DFT results

an independent-particle absorption spectrum (r2SCAN, shifted to G0W0's gap) run on monoclinic MoTiHg₃O₂F₈ in Pc, monoclinic, gap: G0W0, wavelength: 589, thickness: 500 finished: calculated absorption onset relative to the band gap = 0.04 eV, RI at 589 nm = 1.92, double refraction for 589 nm light = 0.376
r²SCAN run on Li3Bi2ScS6 in P-3m1, gap: own, wavelength: 589, thickness: 500 finished: calculated absorption onset relative to the band gap = 0.64 eV, calculated E_P at the smallest direct gap = 0.78 eV
an independent-particle absorption spectrum (r2SCAN+rVV10, shifted to HSE06's gap) run on triclinic SiBr₂Cl₄ in P1, triclinic, gap: HSE06, wavelength: 360, thickness: 500 finished: calculated absorption onset relative to the band gap = 0.01 eV, abs. coeff. (360 nm) = 0.14 per μm, photovoltaic efficiency limit for an absorber thickness of 500 nm = 16.6 %
r²SCAN run on PbMoO4 in I41/amd, gap: own, wavelength: 589, thickness: 500 finished: calculated absorption onset relative to the band gap = 0.01 eV, calculated E_P at the smallest direct gap = 2.41 eV, variation of the optical absorption onset with polarisation = 0.40 eV, abs. coeff. (589 nm) = 0.00 per μm, photovoltaic efficiency limit for an absorber thickness of 500 nm = 2.6 %, RI at 589 nm = 2.30; vs experiment: PbMoO4 (wulfenite, I41/a): refractive index 2.4 (at 589 nm, single value)
an independent-particle absorption spectrum (r2SCAN, shifted to HSE06's gap) run on monoclinic Sn₂InSbO₈ in C2/m, monoclinic, gap: HSE06, wavelength: 589, thickness: 500 finished: calculated absorption onset relative to the band gap = 0.69 eV, RI at 589 nm = 1.99, double refraction for 589 nm light = 0.071
an independent-particle absorption spectrum (r2SCAN+rVV10, shifted to HSE06's gap) run on orthorhombic LiGaSe₂ (lithium gallium selenide) in Pna2₁, orthorhombic, gap: HSE06, wavelength: 589, thickness: 500 finished: calculated absorption onset relative to the band gap = 0.08 eV, variation of the optical absorption onset with polarisation = 0.20 eV, abs. coeff. (589 nm) = 0.00 per μm, photovoltaic efficiency limit for an absorber thickness of 500 nm = 2.1 %, RI at 589 nm = 2.45, double refraction for 589 nm light = 0.028
an independent-particle absorption spectrum (r2SCAN, shifted to HSE06's gap) run on cubic perovskite cesium cadmium fluoride in Pm3̄m, cubic, gap: HSE06, wavelength: 589, thickness: 500 finished: calculated absorption onset relative to the band gap = 1.30 eV, variation of the optical absorption onset with polarisation = 0.00 eV
an independent-particle absorption spectrum (PBEsol, shifted to HSE06's gap) run on monoclinic Cs₂U₂O₇ (cesium diuranate) in C2/m, monoclinic, gap: HSE06, wavelength: 589, thickness: 500 finished: calculated absorption onset relative to the band gap = 0.43 eV, variation of the optical absorption onset with polarisation = 0.77 eV, abs. coeff. (589 nm) = 0.00 per μm, photovoltaic efficiency limit for an absorber thickness of 500 nm = 0.2 %, RI at 589 nm = 2.00, double refraction for 589 nm light = 0.114